Within r²SCAN with spin–orbit coupling, conduction electrons in C₁₀H₂₆O₆P₂Sn (space group P1̄) is found to have a Seebeck coefficient at 300 K (doping 1e+18 per cm³) of -663 μV/K, a Seebeck coefficient at 300 K (doping 1e+19 per cm³) of -465 μV/K, a Seebeck coefficient at 300 K (doping 1e+20 per cm³) of -273 μV/K and a Seebeck coefficient at 300 K (doping 1e+21 per cm³) of -95 μV/K. Within r²SCAN+rVV10, CsEuS₂ (space group P6₃/mmc) is found to have an interband ε2 (3 eV) of 0.77 and an interband ε2 (5 eV) of 3.8. Ta₅Nb₂Pt (space group C2/m) was studied in r2SCAN, where its states at Fermi level with spin-orbit coupling equals 0.77 per eV per atom and its cohesive energy with spin-orbit coupling equals 7.12 eV/atom. Ca₂MnO₃ (space group P3̄m1) was studied in HSE06, where its electronic permittivity equals 3.68, its refractive index equals 1.92, its birefringence equals 0.019, its reflectance below the gap equals 0.099 and its electronic polarisability equals 8.62 Å³ per formula unit. Within r²SCAN with HSE06 band edges, interstitial Sr in Sr2TaN3 (space group C2/c) (in the growth that favours it most) (remark: further charges may be stable) is found to have a formation energy with Fermi level in mid gap of 1.93 eV. Within r2SCAN, La₄PTeSe₂ (space group P2/m) is found to have a mean distance from La to its 6 nearest neighbours of 3.102 Å. Hf₃AlN (space group Cmcm) was studied in r²SCAN+rVV10+SOC, where its density of states within about 0.4 eV of the Fermi level equals 0.467 states/eV per atom. InGaPSb (space group P3m1) (+4.5% shear strain between [0001] and [1-100]) was studied in HSE06, where its computed band gap equals 0.53 eV.